calcite-type InBO3 by r2SCAN -> maximum acousto-optical figure of merit n⁶p²/(ρv³) for longitudinal sound waves 1.01 10⁻¹⁵ s³/kg, highest value of the Brillouin figure n⁷p²/(ρv) 28.1 10⁻⁹ m² s/kg, orientation-averaged dn/dp -1.55 10⁻³ per GPa, stress-optical constant C_max 4.49 per TPa
Na4WO5 (P-1) by r²SCAN+rVV10 -> maximum acousto-optical figure of merit n⁶p²/(ρv³) for longitudinal sound waves 1.34 10⁻¹⁵ s³/kg, highest value of the Brillouin figure n⁷p²/(ρv) 72.0 10⁻⁹ m² s/kg, orientation-averaged dn/dp 3.21 10⁻³ per GPa, stress-optical constant C_max 4.02 per TPa